Calculated properties

Task: estimate the r2SCAN meta-GGA result for TiTaCo2 (P4/mmm, #123).
Answer: interband ε2 at 0.5 eV 35, interband ε2 at 0.75 eV 34, interband ε2 at 1 eV 24, interband ε2 at 1.25 eV 18, interband ε2 at 1.5 eV 17 and interband ε2 at 2 eV 19

Q: What does DFT (PBEsol) give for Ta3Nb3As3Sb2P (C2, #5) (biaxial ε∥ = -1.5%, (001) plane)?
A: The wavenumber of the lowest-lying optical phonon at the Brillouin zone centre (negative if imaginary) is 83.59 1/cm.

Q: What does r2SCAN meta-GGA give for La4NiIn (P21/m, #11)?
A: The stiffness matrix element C46 is 4.0 GPa.

Task: estimate the r2SCAN meta-GGA result for a dilute Ir solute in WC-type MoN (P-6m2) (remark: it replaces Mo; with a chemical potential of 0.0 eV for the replaced atom).
Answer: heat of solution with respect to the pure elemental solute 2.78 eV